Calculated properties

1. PtSi3P2 [P1, no. 1]: HSE total magnetic moment per formula unit 0.00 μB